Simulation summary

Sn2MgO5 [Cmcm] by HSE06 with spin-orbit coupling where it matters, at 300 K → HSE06 hole DOS mass 4.44 m0